Simulation summary

When ScPO4 (I41/amd) is measured, the density is 3.7 g/cm³ (tetragonal).
Q: What does DFT-HSE06 give for zircon-type scandium phosphate?
A: The theoretical minimum direct band gap is 6.99 eV, the calculated density is 3.69 g/cm^3 and the E$_{compound}$ − E$_{competing}$ phases is -117 meV atom⁻¹.